At the r2SCAN level, GaRh₂Th₂ in Immm, No. 71 shows a net moment per formula unit of 0.00 μB.